Task: estimate the mBEEF result for a (1 0 0)-oriented MoIr₂Co surface (I4/mmm) (7.6 Å thick layer).
Answer: electronic DOS in a window of about ±0.2 eV centered on the Fermi energy 0.977 states/eV per atom, spin polarisation near the Fermi level -0.63 % and highest spin magnetic moment among all atomic sites 2.012 Bohr magnetons

Task: estimate the r2SCAN with HSE06 band edges result for aluminum replacing zinc (Al_Zn) in LaYZn₂As₂O₂ (P4mm) (under the most favorable growth conditions for the defect).
Answer: defect formation energy E^f for a mid-gap Fermi level 1.70 eV